MnHg2F6 in P-1
functional: r²SCAN+U+rVV10
energy of the lowest non-ferromagnetic order relative to the ferromagnetic state: -1 meV per magnetic atom